Within r²SCAN, orthorhombic TiPd₄Pt (space group #65) is found to have a colour CIELAB (L*) of 85, a colour CIELAB (a*) of 1, a colour CIELAB (b*) of -1 and a colour CIELAB (C*) of 2.
ZrTi3In2N2 (space group P3m1) was studied in r²SCAN, where its colour CIELAB (L*) equals 78, its colour CIELAB (a*) equals 0.00, its colour CIELAB (b*) equals 4 and its colour CIELAB (C*) equals 4.
trigonal Mo₂C (space group #164) was studied in r²SCAN, where its colour CIELAB (L*) equals 80, its colour CIELAB (a*) equals 3, its colour CIELAB (b*) equals 5 and its colour CIELAB (C*) equals 6.
Zr2PdH2 (space group I4/mmm) was studied in r²SCAN, where its colour CIELAB (L*) equals 70, its colour CIELAB (a*) equals 8, its colour CIELAB (b*) equals 9 and its colour CIELAB (C*) equals 12.
Within r²SCAN, tetragonal RuIr₄Ga₅ (space group #123) is found to have a colour CIELAB (L*) of 73, a colour CIELAB (a*) of 2, a colour CIELAB (b*) of 2 and a colour CIELAB (C*) of 3.
orthorhombic Ir₂B (space group #43) was studied in r²SCAN, where its colour CIELAB (L*) equals 79, its colour CIELAB (a*) equals -1, its colour CIELAB (b*) equals 4 and its colour CIELAB (C*) equals 4.
tetragonal Pt₂AuZn (space group #123) was studied in r²SCAN, where its colour CIELAB (L*) equals 81, its colour CIELAB (a*) equals -4, its colour CIELAB (b*) equals 3 and its colour CIELAB (C*) equals 5.
Within r²SCAN, NbNiB2 (space group Pnma) is found to have a colour CIELAB (L*) of 76, a colour CIELAB (a*) of -1, a colour CIELAB (b*) of 2 and a colour CIELAB (C*) of 2.
Within r²SCAN, cubic YScRuIr (space group #216) is found to have a colour CIELAB (L*) of 72, a colour CIELAB (a*) of 7, a colour CIELAB (b*) of 8 and a colour CIELAB (C*) of 10.
Within r²SCAN, cubic Ca₁₂MgZn₆ (space group #204) is found to have a colour CIELAB (L*) of 89, a colour CIELAB (a*) of -2, a colour CIELAB (b*) of 6 and a colour CIELAB (C*) of 7.
tetragonal Ca₄SnSb (space group #123) was studied in r²SCAN, where its colour CIELAB (L*) equals 64, its colour CIELAB (a*) equals -2, its colour CIELAB (b*) equals -2 and its colour CIELAB (C*) equals 3.
Within r²SCAN, tetragonal Pd₁₅Cu₄In (space group #123) is found to have a colour CIELAB (L*) of 85, a colour CIELAB (a*) of 0.00, a colour CIELAB (b*) of 3 and a colour CIELAB (C*) of 3.